Calculated properties

* Rb₂MoF₆ (P3̄m1, trigonal): r²SCAN+U magnetisation 0.16 T
* Zn2STe (P3m1), -2.4% biaxial strain in the (11-20) plane: PBEsol (remark: without LO-TO splitting) top optical phonon 339 cm⁻¹
* ScHf₂N₃ (P3̄m1, trigonal): r²SCAN plasma frequency 6.95 eV, rms Fermi velocity 9.24 ×10⁵ m/s, resistivity times mean free path 9.71 ×10⁻¹⁶ Ω m², lowest plasma frequency 6.28 eV, highest plasma frequency 7.26 eV, resistivity times mean free path along best axis 8.93 ×10⁻¹⁶ Ω m²
* AgSeO₃ (P2₁/m, monoclinic), (001) plane strained biaxially by +3%: MACE-MPA-0 (machine-learned potential) lowest optical phonon at the zone centre (negative if imaginary) -287.2 cm⁻¹
* VRh₆Pt (P4/mmm, tetragonal): r²SCAN shear modulus 148 GPa, Young's modulus 376 GPa, Poisson ratio 0.27, density 13 g/cm³, hydrostatic bulk modulus 278 GPa, universal anisotropy index 0.31
* CaCu5-type SrCu₅: r²SCAN strongest Raman line 123 cm-1
* zircon-type HfSiO₄: r²SCAN hole mass (harmonic mean over directions) 2.287 m_e
* Cu₂RhTeO₆ (P1̄, triclinic): r²SCAN hole mass (at 11° from a) 2.7 m_e, hole mass (at 19° from the normal to the ab plane) 6.5 m_e, hole mass (at 21° from b) 11 m_e
* GdCd5 (Cmmm), (010) surface: r²SCAN adsorption energy of H by r2SCAN 0.11 eV, adsorption energy of N by r2SCAN 0.00 eV, adsorption energy of H less that of N by r2SCAN 0.11 eV
* amorphous silicon calcium aluminum oxynitride (Si₀.₆Ca₀.₃₃Al₀.₀₇O₁.₄₄₆N₀.₁₂₆): r²SCAN (remark: a learned potential made the glass) static dielectric constant 7.466
* Eu2TlIn3 (P3m1): r²SCAN states at Fermi level with spin-orbit coupling 0.25 per eV per atom
* CrN (I4/m, tetragonal): r²SCAN resistivity times mean free path along worst axis 53.5 ×10⁻¹⁶ Ω m²
* Ag₄Au₂Ga (Cmmm, orthorhombic): r²SCAN colour CIELAB (L*) 87, colour CIELAB (a*) 0.00, colour CIELAB (b*) 1, colour CIELAB (C*) 1
* Cs₆H₂Br₃Cl (C2/m, monoclinic): r²SCAN+rVV10 electron mass (at 2° from the normal to the ab plane) 1.1 m_e, electron mass (across that direction) 0.70 m_e
* ScIrGa₂ (P2₁/m, monoclinic): HSE06 density of states within about 0.2 eV of the Fermi level 0.443 states/eV per atom
* Ti₃Ni₄Ge₄ (Immm, orthorhombic): PBEsol volume 14 Å³ per atom